Simulation summary

According to DFT-PBE, beta-CuCl has a conventional cell volume of 80.06 Å³ and a number of formula units Z of 2. At the HSE03 level, monoclinic Br2 H2 O2 Pb1 Sr1 (space group Cm, no. 8) shows a unit-cell volume of 319.7 Å³ and a number of formula units Z of 2. According to DFT-r2SCAN, cubic Cr1 Mo2 W1 (space group F-43m, no. 216) has a conventional cell volume of 235.7 Å³ and a number of atoms in the cell of 16. At the DFT-r2SCAN level, orthorhombic Cu3 Mg1 O4 (space group Cmmm, no. 65) shows a cell volume V (16 atoms) of 155.4 Å³. According to DFT-r2SCAN, orthorhombic C4 Hf6 Pt1 (space group Cmcm, no. 63) has a unit cell volume (44 atoms) of 641.5 Å³ and a volume per atom of 14.58 Å³. At the AM05 level, hexagonal Cu1 Zn1 (space group P-6m2, no. 187) shows a cell volume of 24.76 Å³ and a number of formula units Z of 1. According to PET-OMAD-S (machine-learned potential), tetragonal B2 La1 Mo2 N1 (space group I4/mmm, no. 139) has a volume of the conventional unit cell of 160.2 Å³ and a number of atoms in the cell of 12. According to DFT (LDA), RuSi (space group Immm) has a unit cell volume (8 atoms) of 104.1 Å³. According to DFT-r2SCAN, cubic Mn4 Sc1 Zr1 (space group F-43m, no. 216) (remark: doubtful: the cells may be in different spin or electronic states, so their differences needn't come from the stated change) has a unit-cell volume of 421.6 Å³ and a number of atoms in the cell of 24. At the r2SCAN+rVV10 level, orthorhombic Nd1 Pb1 Sb3 (space group Aem2, no. 39) shows a cell volume V of 605.0 Å³, a number of atoms in the cell of 20 and a volume per atom of 30.25 Å³. At the DFT-r2SCAN level, β-AgGaO2 shows a conventional cell volume of 218.1 Å³, a number of atoms in the cell of 16 and a volume per atom of 13.63 Å³. According to optB88-vdW, rock-salt InN has a unit-cell volume (Z = 4) of 106.2 Å³ and a volume per atom of 13.28 Å³. According to PBEsol+SOC, cubic Li2 O1 (space group Pn-3m, no. 224) has a unit-cell volume (6 atoms) of 70.84 Å³ and a volume per atom of 11.81 Å³. According to DFT-r2SCAN, monoclinic K1 Na1 Sc1 Te4 Y1 (space group P2/m, no. 10) has a volume of the unit cell (8 atoms) of 261.8 Å³. At the r2SCAN+rVV10 level, tetragonal Ba1 Ga2 I4 (space group I4/mmm, no. 139) shows a unit cell volume of 588.1 Å³ and a number of formula units Z of 2. At the DFT-r2SCAN level, inverse Heusler Fe2CoGa shows a unit cell volume of 188.0 Å³ and a number of atoms in the cell of 16. At the DFT-r2SCAN level, tetragonal Cd1 Ga1 Mn2 (space group P4/mmm, no. 123) (remark: doubtful) shows a unit cell volume of 65.75 Å³, a number of formula units Z of 1 and a volume per atom of 16.44 Å³. At the vdW-DF2 level, half-Heusler YPdBi shows a volume of the conventional unit cell (Z = 4) of 334.3 Å³. At the DFT-r2SCAN level, monoclinic Ca2 Ge6 Ni1 (space group C2/m, no. 12) shows a cell volume of 708.1 Å³, a number of formula units Z of 4 and a volume per atom of 19.67 Å³. At the DFT-PBEsol level, rhombohedral Br4 Cu1 In1 (space group R-3m, no. 166) shows a conventional cell volume (hexagonal axes, 18 atoms) of 477.7 Å³ and a volume per atom of 26.54 Å³. At the DFT-r2SCAN level, tetragonal Pd8 Pt4 Ta1 Zr3 (space group I4/mmm, no. 139) shows a cell volume V (32 atoms) of 509.0 Å³. At the DFT-PBEsol level, Ni3Al4 (space group C2/m) shows a unit-cell volume (Z = 2) of 196.1 Å³. According to PET-OMAD-S (machine-learned potential), rhombohedral Mg4 Sb1 Zn1 (space group R-3m, no. 166) has a volume of the conventional unit cell (hexagonal axes) of 427.4 Å³, a number of atoms in the cell of 18 and a volume per atom of 23.74 Å³. At the N12 level, SnSi3Te8 (space group C2) shows a unit cell volume (24 atoms) of 847.9 Å³.